First-principles data

- Ca6N3H2Br in P-3m1: r2SCAN occupation n_2p per N atom 4.9, nitrogen 2p band centre (filled states only, valence band top at zero) -0.40 eV, occupation n_1s per H atom 1.6, hydrogen 1s band centre (filled states only, valence band top at zero) -3.06 eV, occupation n_4p per Br atom 5.7, bromine 4p band centre (filled states only, valence band top at zero) -3.90 eV
- CFe₂MgRu in P4/mmm: r2SCAN CIE 1976 lightness 74, CIELAB a* (+ red, − green) -2, b* value 1, C*ab 2
- K2NiO2 in I4/mmm: r2SCAN+U shortest Ni–O bond length 1.70 angstrom, shortest K–O bond length 2.71 angstrom
- 2H-molybdenum disulfide, substitutional Y on the Mo site: r2SCAN+rVV10 with HSE06 band edges (remark: further charges may be stable) ε(0/-) − Ev 0.15 eV, Ec − ε(0/-) 1.32 eV
- Sb₂SnTe₄ in Cmcm: r2SCAN+rVV10 −Re(ε)/Im(ε) at a wavelength of 633 nm 0.08, solar absorptance at zero transmittance 35 %, fraction of daylight transmitted by a 10-nm-thick film 12 %, spectral width of the indefinite-permittivity range 0.00 eV, mean ε2 over 800–2500 nm (interband only, no Drude term) 39
- AsCoSb in P2₁/c: PBEsol+DMFT at 600 K with a fixed double counting percentage of magnetic-ion-derived states at the poorer edge of the DMFT gap Eg, reported as 0 if Eg is zero or set by a wide band 0.00 %
- SSeW in Pmma, 2D slab, thickness 1 layer: HSE12s surface IP 5.75 eV
- CoNiPd₂Sb₈ in P1̄, biaxially strained by +0.75% in the (001) plane: SevenNet-0 (machine-learned potential) volume per atom 22.3 Å3/atom